First-principles data

formula	space group	method	result
Sc2RuZn	P4/mmm	DFT (r2SCAN)	unscreened Drude ħω_p 5.30 eV; lowest unscreened intraband plasma energy over electric-field directions 4.98 eV; position of the lowest plasmon resonance 13.18 eV; solar absorptance αs (opaque) 45 %; daylight transmittance of a 10 nm film 27 %; spectral extent of optical hyperbolicity 0.00 eV
YScPdPt	Amm2	DFT (r2SCAN)	unscreened Drude ħω_p 4.29 eV; lowest unscreened intraband plasma energy over electric-field directions 3.24 eV; position of the lowest plasmon resonance 11.71 eV; −ε′/ε″ (633 nm) 0.06; solar absorptance αs (opaque) 44 %; daylight transmittance of a 10 nm film 30 %
Sc2Ir12Si7	P-6	DFT (r2SCAN)	unscreened Drude ħω_p 1.97 eV; lowest unscreened intraband plasma energy over electric-field directions 1.37 eV; position of the lowest plasmon resonance 23.19 eV; solar absorptance αs (opaque) 46 %; daylight transmittance of a 10 nm film 19 %; spectral extent of optical hyperbolicity 0.00 eV
Pd2Au3	Cmcm	DFT (r2SCAN)	unscreened Drude ħω_p 5.17 eV; lowest unscreened intraband plasma energy over electric-field directions 4.94 eV; −ε′/ε″ (633 nm) 0.37; solar absorptance αs (opaque) 36 %; daylight transmittance of a 10 nm film 27 %; spectral extent of optical hyperbolicity 0.00 eV
MgHf2Au6	C2/m	DFT (r2SCAN)	unscreened Drude ħω_p 3.96 eV; lowest unscreened intraband plasma energy over electric-field directions 3.24 eV; position of the lowest plasmon resonance 11.49 eV; solar absorptance αs (opaque) 47 %; daylight transmittance of a 10 nm film 26 %; spectral extent of optical hyperbolicity 0.00 eV
Ti3Nb3Si2	R32	DFT (r2SCAN)	unscreened Drude ħω_p 3.46 eV; lowest unscreened intraband plasma energy over electric-field directions 3.38 eV; position of the lowest plasmon resonance 18.71 eV; −ε′/ε″ (633 nm) 0.02; solar absorptance αs (opaque) 38 %; daylight transmittance of a 10 nm film 19 %
Ba3Au3Zn8	Immm	DFT (r2SCAN)	unscreened Drude ħω_p 3.72 eV; lowest unscreened intraband plasma energy over electric-field directions 2.55 eV; position of the lowest plasmon resonance 9.34 eV; −ε′/ε″ (633 nm) 0.37; solar absorptance αs (opaque) 40 %; daylight transmittance of a 10 nm film 34 %
Y2IrGa6	C2/m	DFT (r2SCAN)	unscreened Drude ħω_p 3.55 eV; lowest unscreened intraband plasma energy over electric-field directions 3.31 eV; position of the lowest plasmon resonance 14.60 eV; solar absorptance αs (opaque) 43 %; daylight transmittance of a 10 nm film 22 %; spectral extent of optical hyperbolicity 0.00 eV
YRh8P2	C2/m	DFT (r2SCAN)	unscreened Drude ħω_p 3.52 eV; lowest unscreened intraband plasma energy over electric-field directions 2.45 eV; position of the lowest plasmon resonance 19.02 eV; −ε′/ε″ (633 nm) 0.42; solar absorptance αs (opaque) 31 %; daylight transmittance of a 10 nm film 17 %
Chevrel phase TbMo6Se8	-	DFT (r2SCAN)	unscreened Drude ħω_p 1.25 eV; lowest unscreened intraband plasma energy over electric-field directions 0.83 eV; position of the lowest plasmon resonance 21.11 eV; solar absorptance αs (opaque) 60 %; daylight transmittance of a 10 nm film 28 %; spectral extent of optical hyperbolicity 0.00 eV
La3In7	Cmmm	DFT (r2SCAN)	unscreened Drude ħω_p 3.24 eV; lowest unscreened intraband plasma energy over electric-field directions 2.83 eV; position of the lowest plasmon resonance 11.75 eV; −ε′/ε″ (633 nm) 0.62; solar absorptance αs (opaque) 31 %; daylight transmittance of a 10 nm film 21 %
Ti2PdPtCu2In2	P-4m2	DFT (r2SCAN)	unscreened Drude ħω_p 2.83 eV; lowest unscreened intraband plasma energy over electric-field directions 2.74 eV; position of the lowest plasmon resonance 13.34 eV; solar absorptance αs (opaque) 49 %; daylight transmittance of a 10 nm film 32 %; spectral extent of optical hyperbolicity 0.00 eV
CaScGa3	Cmcm	DFT (r2SCAN)	unscreened Drude ħω_p 3.53 eV; lowest unscreened intraband plasma energy over electric-field directions 2.24 eV; position of the lowest plasmon resonance 13.86 eV; −ε′/ε″ (633 nm) 0.00; solar absorptance αs (opaque) 45 %; daylight transmittance of a 10 nm film 30 %
HfTi2AlC	P4/mmm	DFT (r2SCAN)	unscreened Drude ħω_p 3.35 eV; lowest unscreened intraband plasma energy over electric-field directions 3.21 eV; position of the lowest plasmon resonance 10.21 eV; solar absorptance αs (opaque) 51 %; daylight transmittance of a 10 nm film 20 %; spectral extent of optical hyperbolicity 0.00 eV
MgCu4Al8	I4/mmm	DFT (r2SCAN)	unscreened Drude ħω_p 5.14 eV; position of the lowest plasmon resonance 15.75 eV; −ε′/ε″ (633 nm) 0.38; solar absorptance αs (opaque) 24 %; daylight transmittance of a 10 nm film 8 %; spectral extent of optical hyperbolicity 0.00 eV
Pd8In2Ga	Immm	DFT (r2SCAN)	unscreened Drude ħω_p 4.99 eV; lowest unscreened intraband plasma energy over electric-field directions 4.39 eV; −ε′/ε″ (633 nm) 0.54; solar absorptance αs (opaque) 34 %; daylight transmittance of a 10 nm film 29 %; spectral extent of optical hyperbolicity 0.00 eV